We ran r²SCAN+rVV10 on Br₄Cl₂ReTl₂ (No. 12) and found that its band centre from the valence band top (filled shells, Br 4p) is -2.42 eV, its electrons per atom (filled shells, Cl 3p) is 5.4 and its band centre from the valence band top (filled shells, Cl 3p) is -2.90 eV.

We ran r²SCAN+rVV10 on Ga₃I₄Rb (No. 65) and found that its band centre from the valence band top (filled shells, I 5p) is -2.12 eV.